First-principles data

Experimentally, MnSi (P213) has a standard entropy of 46.2 J/(mol K) (cubic, 298 K). According to r2SCAN, harmonic, B20 manganese silicide (MnSi) (space group P213, no. 198) has an ω_upper/ω_lower of the lowest phonon gap (r2SCAN, 1 if none) of 1.16, a zero-point energy (r2SCAN) of 50.6 meV per atom and a S_vib(298 K, r2SCAN) of 43.2 J/(mol K).
At the r2SCAN, harmonic level, CuGe12Si16P3 (space group P1) shows an ω_upper/ω_lower of the lowest phonon gap (r2SCAN, 1 if none) of 1, a zero-point energy (r2SCAN) of 50.5 meV per atom and a S_vib(298 K, r2SCAN) of 768 J/(mol K).